Simulation summary

At the PBEsol level, tetragonal AgAlO2 [I-42d] shows an aggregate shear-wave velocity VS of 1.629 km s⁻¹ and a Debye temperature from elastic constants of 237.5 K. At the r2SCAN+DMFT at 600 K with a fixed double counting level, orthorhombic Ho2Ru3Ge5 [Ibam] (remark: 4f levels left out) shows a proportion of states on the magnetic ions at the poorer edge of the DMFT band gap, defined as 0 if the gap is absent or set by a broad band of 0.00 %.